First-principles data

C15H16N2O6 (space group P21, #4)
functional: r²SCAN+rVV10
me*[010]: 10 m₀
effective electron mass at 8° to the a* axis: 20 m₀

GaCuTeS(010) slab (space group Cc, #9), top layer Cu, then TeS, from the bulk band edges
functional: r2SCAN
conduction band minimum below the vacuum level: 4.1 eV

monolayer GeS on Rh(100)
functional: r²SCAN+rVV10
remark: the sheet didn't stay whole
energy per unit area to separate the interface into unrelaxed slabs: 4.262 J/m^2
out-of-plane spacing between the 2D layer and the electrode: 1.623 Å
WF of the contact: 5.209 eV
vacuum level shift on adding the 2D layer: -1.150 eV

Al3Cu2Y2 (space group C2/m, #12)
functional: r2SCAN
enthalpy of formation: -0.5 eV atom⁻¹

Mg2Ba2As2O (space group C2/m, #12)
functional: r2SCAN
me*[010]: 0.23 m₀
effective electron mass at 25° to the [101] direction: 0.58 m₀
effective electron mass at 5° to the [10−1] direction: 0.67 m₀

BaBiO(AsO4) (space group P-1), electrons
functional: HSE06+SOC
S (600 K, doping 1e+18 cm⁻³): -681 μV K⁻¹
S (600 K, doping 1e+19 cm⁻³): -483 μV K⁻¹
S (600 K, doping 1e+20 cm⁻³): -289 μV K⁻¹
S (600 K, doping 1e+21 cm⁻³): -111 μV K⁻¹

V2CaO6 (space group C2/c, #15), at a temperature of 300 K
functional: r2SCAN
median group velocity of heat-carrying phonons: 2.7 km/s

OsAgRbCl6 (space group P1, #1)
functional: r²SCAN+rVV10
average volume per atom: 27 Å³/atom

TiIn2O5 (space group Cmcm, #63)
functional: r2SCAN
vibrational free energy at 50 K: 64 meV per atom
vibrational free energy at 100 K: 62 meV per atom
vibrational free energy at 200 K: 53 meV per atom
vibrational free energy at 298 K: 36 meV per atom
vibrational free energy at 600 K: -53 meV per atom
vibrational free energy at 1000 K: -227 meV per atom

C10H12ClN3O (space group P-1, #2)
functional: r²SCAN+SOC
spin splitting of the valence band: 0.00 meV
linear spin-splitting coefficient for holes: 0.00 eV Å
spin splitting of the conduction band: 0.00 meV
spin-splitting coefficient αCB: 0.00 eV Å

ordered Zr2In0.5Ga0.5 (space group C2/m, #12)
functional: r2SCAN
density: 7.093 g/cm^3
mean nearest-neighbour distance: 2.982 Å
lattice constant a: 10.60 Å
lattice constant b: 3.293 Å
c-axis length: 7.942 Å
interaxial angle β in the conventional cell: 111.9 deg

TlBiO3 (space group Pca21), (100) surface
functional: r²SCAN+rVV10
remark: perhaps lowered by a distortion
surface energy σ: 0.7 J/m^2